According to PBEsol, SnSi₂O₆ (C222, orthorhombic) has a unit cell volume of 294.2 Å³, a number of atoms in the cell of 18 and a volume per atom of 16.35 Å³. At the SevenNet-l3i5 (machine-learned potential) level, MgAg₆Al (P4/mmm, tetragonal) shows a unit cell volume of 141.7 Å³ and a number of formula units Z of 1.